DFT results

compound; space group; functional; remark; result
amorphous Si34Ge26Te40; -; r2SCAN+rVV10; a learned potential made the glass; material density 4.56 g cm⁻³
Yb2NiPdSb2; #115; PBEsol; doubtful: the cells may be in different spin or electronic states, so their differences needn't come from the stated change; "VRH shear modulus G 40.18 GPa; E_VRH 104.4 GPa; C11 135.9 GPa; C12 65.17 GPa; C13 56.84 GPa; C33 147.2 GPa"